DFT results

Calculations on La₂RhPdP₂O₂ in P4̄m2 with r²SCAN yield a mean atoms-in-molecules (AIM) charge on La of 2.01 e, a mean atoms-in-molecules (AIM) charge on Rh of -0.21 e, a mean atoms-in-molecules (AIM) charge on Pd of -0.20 e, a mean atoms-in-molecules (AIM) charge on P of -0.46 e and a mean atoms-in-molecules (AIM) charge on O of -1.35 e.
Calculations on CaIn6 in P4/nbm with r²SCAN yield a mean atoms-in-molecules (AIM) charge on Ca of 1.39 e and a mean atoms-in-molecules (AIM) charge on In of -0.23 e.
Calculations on Sc₄Te₅Se in C2/m with r2SCAN+rVV10 yield a mean atoms-in-molecules (AIM) charge on Sc of 1.68 e, a mean atoms-in-molecules (AIM) charge on Te of -1.06 e and a mean atoms-in-molecules (AIM) charge on Se of -1.41 e.
With r2SCAN+rVV10, we obtain for niobium palladium telluride (Nb₂PdTe₆) in C2/m a mean atoms-in-molecules (AIM) charge on Pd of -0.19 e, a mean atoms-in-molecules (AIM) charge on Nb of 1.26 e and a mean atoms-in-molecules (AIM) charge on Te of -0.39 e.
With r²SCAN, we obtain for rhodium iridium germanide (RhIrGe₂) in Pmn2₁ a mean atoms-in-molecules (AIM) charge on Rh of -0.37 e, a mean atoms-in-molecules (AIM) charge on Ir of -0.67 e and a mean atoms-in-molecules (AIM) charge on Ge of 0.52 e.
With r2SCAN+rVV10, we obtain for francium thallium bromide (Fr₂TlBr₃) in C2/m a mean atoms-in-molecules (AIM) charge on Fr of 0.84 e, a mean atoms-in-molecules (AIM) charge on Tl of 0.68 e and a mean atoms-in-molecules (AIM) charge on Br of -0.79 e.
Calculations on intermetallic MgZr₅Sn₃ in P6₃/mcm with r²SCAN yield a mean atoms-in-molecules (AIM) charge on Zr of 0.89 e and a mean atoms-in-molecules (AIM) charge on Sn of -1.68 e.
Calculations on intermetallic Y₃Co₂Ni₇ in R3̄m with r²SCAN yield a mean atoms-in-molecules (AIM) charge on Y of 1.57 e, a mean atoms-in-molecules (AIM) charge on Co of -0.19 e and a mean atoms-in-molecules (AIM) charge on Ni of -0.62 e.
Calculations on platinum aluminum antimonide (Pt₅AlSb) in P4/mmm with r²SCAN yield a mean atoms-in-molecules (AIM) charge on Pt of -0.62 e, a mean atoms-in-molecules (AIM) charge on Al of 2.20 e and a mean atoms-in-molecules (AIM) charge on Sb of 0.88 e.
Calculations on hydrogen in Pa3̄ with r2SCAN+rVV10 yield a mean atoms-in-molecules (AIM) charge on H of 0.00 e.
With r2SCAN+rVV10, we obtain for cesium rhenium phosphide (Cs₆ReP₄) in P6₃mc a mean atoms-in-molecules (AIM) charge on Cs of 0.66 e, a mean atoms-in-molecules (AIM) charge on Re of 0.52 e and a mean atoms-in-molecules (AIM) charge on P of -1.10 e.
Calculations on intermetallic CaMg₃In₂ in C2/m with r²SCAN yield a mean atoms-in-molecules (AIM) charge on Ca of 1.35 e, a mean atoms-in-molecules (AIM) charge on Mg of 1.17 e and a mean atoms-in-molecules (AIM) charge on In of -2.42 e.
Calculations on vanadium palladium nitride (V₃PdN) in Cmcm with r²SCAN yield a mean atoms-in-molecules (AIM) charge on V of 1.06 e, a mean atoms-in-molecules (AIM) charge on Pd of -1.38 e and a mean atoms-in-molecules (AIM) charge on N of -1.79 e.
Calculations on intermetallic TaPdPt₆ in P4/mmm with r²SCAN yield a mean atoms-in-molecules (AIM) charge on Ta of 1.89 e, a mean atoms-in-molecules (AIM) charge on Pd of 0.10 e and a mean atoms-in-molecules (AIM) charge on Pt of -0.33 e.
Calculations on intermetallic Mg₆MnRh₅ in Cmmm with r²SCAN yield a mean atoms-in-molecules (AIM) charge on Mg of 1.57 e, a mean atoms-in-molecules (AIM) charge on Mn of -0.11 e and a mean atoms-in-molecules (AIM) charge on Rh of -1.86 e.
Calculations on intermetallic Sr₂CaMg in Imm2 with r²SCAN yield a mean atoms-in-molecules (AIM) charge on Sr of 0.97 e, a mean atoms-in-molecules (AIM) charge on Ca of 0.12 e and a mean atoms-in-molecules (AIM) charge on Mg of -2.05 e.
With r²SCAN, we obtain for intermetallic Pt₂Cu₃Zn₄ in C2/m a mean atoms-in-molecules (AIM) charge on Pt of -0.98 e, a mean atoms-in-molecules (AIM) charge on Cu of 0.09 e and a mean atoms-in-molecules (AIM) charge on Zn of 0.42 e.
With r2SCAN+rVV10, we obtain for CsK2O in P-1 a mean atoms-in-molecules (AIM) charge on Cs of 0.55 e, a mean atoms-in-molecules (AIM) charge on K of 0.64 e and a mean atoms-in-molecules (AIM) charge on O of -1.49 e.
Calculations on Sc4Pt2AuZn in R-3m with r²SCAN yield a mean atoms-in-molecules (AIM) charge on Sc of 1.63 e, a mean atoms-in-molecules (AIM) charge on Pt of -2.11 e, a mean atoms-in-molecules (AIM) charge on Au of -1.60 e and a mean atoms-in-molecules (AIM) charge on Zn of -0.70 e.
Calculations on C3BiH9 in P-1 with r2SCAN+rVV10 yield a mean atoms-in-molecules (AIM) charge on C of -0.38 e, a mean atoms-in-molecules (AIM) charge on Bi of 0.98 e and a mean atoms-in-molecules (AIM) charge on H of 0.02 e.
Calculations on NpBrClF in R3m with r2SCAN+rVV10 yield a mean atoms-in-molecules (AIM) charge on Np of 2.17 e, a mean atoms-in-molecules (AIM) charge on Br of -0.66 e, a mean atoms-in-molecules (AIM) charge on Cl of -0.71 e and a mean atoms-in-molecules (AIM) charge on F of -0.80 e.
Calculations on CrTiO₄(SO₄) in P1 with r²SCAN yield a mean atoms-in-molecules (AIM) charge on Cr of 2.23 e, a mean atoms-in-molecules (AIM) charge on Ti of 2.43 e, a mean atoms-in-molecules (AIM) charge on S of 4.10 e and a mean atoms-in-molecules (AIM) charge on O of -1.09 e.
With r²SCAN, we obtain for Mo2Ga5 in P4/mbm a mean atoms-in-molecules (AIM) charge on Mo of 0.18 e and a mean atoms-in-molecules (AIM) charge on Ga of -0.07 e.
With r2SCAN+U+rVV10, we obtain for cesium thallium tungsten bromide (CsTl₂WBr₈) in P2/m a mean atoms-in-molecules (AIM) charge on Cs of 0.85 e, a mean atoms-in-molecules (AIM) charge on Tl of 0.75 e, a mean atoms-in-molecules (AIM) charge on W of 1.84 e and a mean atoms-in-molecules (AIM) charge on Br of -0.52 e.